r2SCAN+rVV10 gives Cs2SnBr2Cl2 (I4/mmm) a unit cell volume (Z = 2) of 541.8 Å³ and a volume per atom of 38.70 Å³.
HSE06 hybrid DFT gives Cd3ZnS3Te (R3m) a unit cell volume (hexagonal axes) of 629.2 Å³ and a number of atoms in the cell of 24.
rVV10 predicts that TiSHCl (R3m) has a conventional cell volume (hexagonal axes, 12 atoms) of 179.9 Å³ and a volume per atom of 14.99 Å³.
DFT-LDA predicts that gallium monoarsenide (C2/m) has a conventional cell volume (Z = 4) of 179.9 Å³.
r2SCAN+rVV10 predicts that CuCd2AlTe4 (I-4) has a unit-cell volume of 488.6 Å³ and a number of atoms in the cell of 16.
r2SCAN+rVV10 gives Ba3Ta2O8 (R-3m) a volume of the unit cell (hexagonal axes) of 669.7 Å³ and a number of atoms in the cell of 39.
GGA-PBEsol predicts that LuScTa2O8 (P2) has a cell volume (12 atoms) of 142.7 Å³.
BEEF-vdW predicts that ordered HgSe0.75Te0.25 (Cm) has a unit-cell volume (16 atoms) of 536.3 Å³.
r2SCAN+rVV10 predicts that Hg3V2O6 (P-1) has a cell volume of 164.9 Å³ and a number of atoms in the cell of 11.
PET-OMat-S (machine-learned potential) gives RuSi2 (P6/mmm) a cell volume V (3 atoms) of 40.63 Å³.
r2SCAN meta-GGA gives CaPd2Al (Pmmn) a unit cell volume (Z = 2) of 160.2 Å³.
optB88-vdW predicts that TmAu2 (I4/mmm) has a unit cell volume of 122.5 Å³ and a number of atoms in the cell of 6.